According to r2SCAN+rVV10, amorphous Te78Ge14As8 (remark: a learned potential made the glass) has a harmonic heat capacity (500 K) of 0.213 J/(g K) and a harmonic heat capacity (600 K) of 0.214 J/(g K).
According to mBJ, GaAlN2 [R3m] (at 2 GPa) has a calculated band gap of 3.81 eV.